orthorhombic ordered Sn$_{0.8}$Ge$_{0.2}$ in Imma, #74, start: HSE06 | G0W0@HSE06 with spin-orbit coupling | G0W0 class margin: 0.76 eV | E$_{inv}$ (G0W0, negative for inverted bands): -0.76 eV | lasting inversion energy from one-shot GW: -0.76 eV